Simulation summary

| crystal | symmetry | functional | result |
|---|---|---|---|
| Na3Ag3MnCl8 | R-3m | HSE06 hybrid DFT | computed E_gap 4.28 eV |
| ordered LaNi2Ge1.5Si0.5 | P-4m2 | r2SCAN meta-GGA | real part ε1 of the complex permittivity for 633 nm light 0.45; imaginary relative permittivity (2nk) at 633 nm 12 |